First-principles data

| compound | space group | functional | result |
|---|---|---|---|
| YInSeS | R3m | r2SCAN+rVV10 | unit-cell volume (hexagonal axes) 325.0 Å³; number of atoms in the cell 12 |
| CrIr₂ | C2/m | hybrid DFT (HSE06) | unit cell volume 156.5 Å³; number of formula units Z 4 |
| Nb₂Ru₆B | Fm-3m | DFT (PBEsol) | unit cell volume (Z = 4) 486.0 Å³; volume per atom 13.50 Å³ |
| RhAl | P4/mmm | DFT (PBEsol) | unit cell volume 26.27 Å³; number of atoms in the cell 2 |
| AuPt₂Zn | P4/mmm | PET-OMat-S (machine-learned potential) | unit cell volume (Z = 1) 63.02 Å³; volume per atom 15.75 Å³ |
| LiZn₂V₃O₈ | C2/m | r2SCAN+U | unit cell volume (Z = 2) 285.9 Å³; volume per atom 10.21 Å³ |
| Ga₂AlAs₃ | P3m1 | DFT (PBEsol) | volume of the conventional unit cell 272.6 Å³; number of atoms in the cell 12 |
| CsPd₃Tl₅ | P6/mmm | DFT (r2SCAN) | unit-cell volume (Z = 1) 267.0 Å³ |
| HfZn₃ | Fm-3m | DFT (PBEsol) | volume of the unit cell (Z = 4) 247.3 Å³ |
| UFe2Si2 | I4/mmm | PET-OMat-S (machine-learned potential) | unit cell volume 144.4 Å³; number of atoms in the cell 10; volume per atom 14.44 Å³ |
| WSnS₂Te₂ | Imm2 | DFT (PBEsol) | unit cell volume 662.3 Å³; number of formula units Z 4 |
| NiLi6 | C2/m | DFT (PBEsol) | conventional cell volume 219.3 Å³; number of atoms in the cell 14 |
| TiTaO₄ | I-4m2 | SevenNet-l3i5 (machine-learned potential) | unit cell volume (12 atoms) 151.6 Å³; volume per atom 12.63 Å³ |
| YCo | R-3m | DFT (r2SCAN) | volume of the conventional unit cell (hexagonal axes) 274.7 Å³; number of atoms in the cell 12; volume per atom 22.89 Å³ |
| BeGePAs | I212121 | DFT (r2SCAN) | unit cell volume (Z = 4) 297.5 Å³ |
| In₂Te₃ | R-3c | SevenNet-l3i5 (machine-learned potential) | volume of the unit cell (hexagonal axes, 30 atoms) 1010 Å³ |